Task: estimate the r2SCAN+rVV10 result for tetragonal BiLaOS2.
Answer: conduction-band effective mass 0.21 m_e

Q: What does r²SCAN give for hexagonal AlGd3S7Zn (space group P63)?
A: The Δa/a (%) per 1% ΔV/V is 0.31 and the percent change in lattice parameter c per 1% change in volume is 0.38.